UIBr2 (Cmcm, #63); r2SCAN+rVV10; average volume of uranium atoms by Bader partitioning: 22.2 Å³; average volume of iodine atoms by Bader partitioning: 43.4 Å³; average volume of bromine atoms by Bader partitioning: 31.9 Å³
LiBaInF6 (P-31c); DFT (r2SCAN); average volume of lithium atoms by Bader partitioning: 3.0 Å³; average volume of barium atoms by Bader partitioning: 26.2 Å³; average volume of indium atoms by Bader partitioning: 11.2 Å³; average volume of fluorine atoms by Bader partitioning: 16.7 Å³
LaAg3Ti4O12 (Im-3, #204); DFT (r2SCAN); average volume of silver atoms by Bader partitioning: 14.9 Å³; average volume of lanthanum atoms by Bader partitioning: 16.0 Å³; average volume of titanium atoms by Bader partitioning: 6.8 Å³; average volume of oxygen atoms by Bader partitioning: 11.3 Å³
InGa2N3 (Cmc2_1, #36); DFT (r2SCAN); average volume of indium atoms by Bader partitioning: 14.5 Å³; average volume of gallium atoms by Bader partitioning: 9.4 Å³; average volume of nitrogen atoms by Bader partitioning: 14.1 Å³